First-principles data

Within r2SCAN with HSE06 band edges, the Fe_Be defect in orthorhombic beryllium silicon nitride (Pna21, #33) (growth conditions giving the lowest defect formation energy) is found to have a ΔE_f(q = +2) with the Fermi energy at the VBM of -0.95 eV, a ΔE_f(q = +1) with the Fermi energy at the VBM of -0.68 eV, a ΔE_f(q = 0) with the Fermi energy at the VBM of 2.03 eV, a ΔE_f(q = -1) with the Fermi energy at the VBM of 6.84 eV and a ΔE_f(q = -2) with the Fermi energy at the VBM of 12.79 eV. Within r2SCAN, Zr2Ga in contact with N-terminated diamond(100) is found to have an energy per unit interface area of 1.42 J/m2. Within r2SCAN + spin-orbit coupling, Sb2AsSe2 (C2/m) (remark: The undoped crystal's own electrons and holes change the coefficient by 10 μV/K or more up to 10¹⁹ per cm³ at 300 K, up to 10¹⁹ at 600 K and up to 10²⁰ at 900 K, and the second set's often at heavier doping and lower temperature too. Those values, of which some even have their sign reversed, hang on the gap, and on giving electrons and holes the same relaxation time. r2SCAN usually makes a gap too narrow. HSE06 gives these bands a gap of 0.29 eV) is found to have an intrinsic σ/τ along the most conductive axis at room temperature of 0.39 ×10¹⁸ per Ω m s, an intrinsic σ/τ along the most conductive axis at 600 K of 2.8 ×10¹⁸ per Ω m s, an intrinsic σ/τ along the most conductive axis at 900 K of 7.0 ×10¹⁸ per Ω m s, an undoped σ/τ along the second-best conducting axis at room temperature of 0.11 ×10¹⁸ per Ω m s, an undoped σ/τ along the second-best conducting axis at 600 K of 0.75 ×10¹⁸ per Ω m s and an undoped σ/τ along the second-best conducting axis at 900 K of 1.8 ×10¹⁸ per Ω m s. 1T-TaS2 (P-3m1) (+3.6% uniaxial strain along [11-20], other dimensions held) was studied in LDA, where its calculated bandgap equals 0.00 eV. The P_Si defect in Al2Si2O7 (C2/c, #15) (growth conditions giving the lowest defect formation energy) was studied in r2SCAN with HSE06 band edges, where its ΔE_f(q = +1) with the Fermi energy at the VBM equals -3.09 eV and its ΔE_f(q = -1) with the Fermi energy at the VBM equals 8.49 eV. Within r2SCAN, MgHgZn2Te4 (P3m1, #156) ((0001) biaxial strain, ε = -3%) is found to have a softest optical mode frequency at q = 0 (negative if unstable) of 22.48 cm⁻¹. Within r2SCAN, K2GeF4 (Cmcm, #63) is found to have a hole effective mass along the c axis of 0.46 m_0, an effective mass of holes in the b direction of 4.0 m_0 and a m_h* (∥ a) of 7.5 m_0. HgGe3C2 (P3m1, #156) (at the lattice parameters of PbGe3C2) was studied in SG4 (remark: doubtful), where its density of states within about 0.2 eV of the Fermi energy equals 0.382 states/eV per atom.